{"formula": "HgZnSSe", "sg": "R3m", "xc": "GGA-PBEsol", "cell volume (hexagonal axes) [Å³]": 285.7, "number of formula units Z": 3}
{"formula": "SrPdPO6", "sg": "P312", "xc": "HSE", "unit cell volume [Å³]": 110.8, "number of atoms in the cell": 9}